Within rVV10, trigonal PtTaS3Se [P3m1] is found to have a cell volume V (Z = 1) of 123.8 Å³. Within rVV10, monoclinic titanium disulfide [C2/m] is found to have a unit-cell volume of 238.7 Å³ and a number of atoms in the cell of 12. orthorhombic Pd2Co2Ce3P4 [Immm] was studied in r2SCAN, where its volume of the conventional unit cell equals 385.0 Å³ and its number of formula units Z equals 2. monoclinic CdMg5O6 [P2/m] was studied in PET-OMat-S (machine-learned potential), where its unit cell volume (12 atoms) equals 124.5 Å³. chalcopyrite cadmium tin arsenide was studied in LDA, where its unit cell volume (Z = 4) equals 434.4 Å³ and its volume per atom equals 27.15 Å³. Within r²SCAN+rVV10, hexagonal rhenium diboride [P63/mmc] is found to have a conventional cell volume (Z = 4) of 106.1 Å³ and a volume per atom of 8.844 Å³. Within MACE-MPA-0 (machine-learned potential), MoRh3 [Pm-3m] is found to have a unit cell volume of 57.61 Å³ and a number of atoms in the cell of 4. orthorhombic ordered In0.25Ga0.75As0.5Sb0.5 [Amm2] was studied in PET-OMAD-S (machine-learned potential), where its conventional cell volume equals 431.6 Å³ and its number of atoms in the cell equals 16. Within r²SCAN+rVV10, triclinic C18H14N2O4 [P-1] is found to have a cell volume of 345.0 Å³, a number of atoms in the cell of 38 and a volume per atom of 9.080 Å³. orthorhombic InNi2Tm2 [Cmmm] was studied in r2SCAN, where its volume of the conventional unit cell equals 193.3 Å³, its number of formula units Z equals 2 and its volume per atom equals 19.33 Å³. rhombohedral ZrIn3Y3Te8 [R-3m] was studied in rMS-RPBEl, where its conventional cell volume (hexagonal axes, 45 atoms) equals 1591 Å³. Within LDA, trigonal GaCaSiH [P3m1] is found to have a unit cell volume (Z = 1) of 63.53 Å³. Ta2Au [I4/mmm] was studied in PET-OMat-S (machine-learned potential), where its conventional cell volume (Z = 2) equals 107.2 Å³. monoclinic ordered Mg0.1Cd0.1Zn0.8Se [Pm] was studied in PET-OMAD-S (machine-learned potential), where its conventional cell volume equals 465.4 Å³, its number of atoms in the cell equals 20 and its volume per atom equals 23.27 Å³. monoclinic In2Al2GaBP6 [Cm] was studied in r2SCAN, where its volume of the conventional unit cell (24 atoms) equals 488.5 Å³. Within r²SCAN-L, rock-salt gallium telluride [Fm-3m] is found to have a unit cell volume (Z = 4) of 202.9 Å³. Within PBEsol, Ba3In2O5Se [P4/mmm] is found to have a unit cell volume (11 atoms) of 203.7 Å³. Within OFR2, Ga7AlN4P4 [P3m1] is found to have a unit cell volume (16 atoms) of 248.5 Å³. Within r²SCANh, cubic aluminum perrhenate [Ia-3] is found to have a cell volume (Z = 8) of 2376 Å³. Within PBE, orthorhombic NbHf2Zr [Pmm2] is found to have a unit-cell volume of 86.08 Å³, a number of atoms in the cell of 4 and a volume per atom of 21.52 Å³. tetragonal Ga3Ir4Cr [P4/mmm] was studied in r2SCAN, where its volume of the conventional unit cell (8 atoms) equals 110.6 Å³. hexagonal ZrMgTe2 [P63/mmc] was studied in HSE06, where its conventional cell volume (8 atoms) equals 199.3 Å³. Within BLYP, hexagonal GaAl2NiSr2 [P-6m2] is found to have a unit cell volume (6 atoms) of 158.6 Å³. monoclinic ordered K0.5Na0.5CuTe0.5Se0.5 [C2/m] was studied in r²SCAN+D3(BJ), where its volume of the conventional unit cell equals 556.7 Å³ and its number of atoms in the cell equals 24.